Calculated properties

The (100) surface of InAlCl4 [Pnma] (ending in Cl over AlCl2 and In) was studied in r2SCAN+rVV10, where its E$_{CBM}$ − E$_{SS}$ (lowest unoccupied surface state) equals 0.16 eV and its tensile surface stress τ averaged over in-plane directions equals 0.1 N/m.
a (001)-oriented Al$_2$Si$_2$O$_7$ surface [C2/c] (Al-terminated, with 2 O beneath) was studied in DFT-r2SCAN, where its E$_{CBM}$ − E$_{SS}$ (lowest unoccupied surface state) equals 0.47 eV and its tensile surface stress τ averaged over in-plane directions equals -3.2 N/m.
Within DFT-r2SCAN, a (11-20)-oriented wurtzite gallium phosphide surface [P6$_3$mc] (GaP-terminated, with GaP beneath) is found to have an E$_{CBM}$ − E$_{SS}$ (lowest unoccupied surface state) of 0.18 eV and a tensile surface stress τ averaged over in-plane directions of 0.3 N/m.
Within r2SCAN+U+rVV10, a (01-13)-oriented CdI2-type vanadium diiodide surface (I-terminated, with V beneath) is found to have an E$_{CBM}$ − E$_{SS}$ (lowest unoccupied surface state) of 0.41 eV and a tensile surface stress τ averaged over in-plane directions of 0.2 N/m.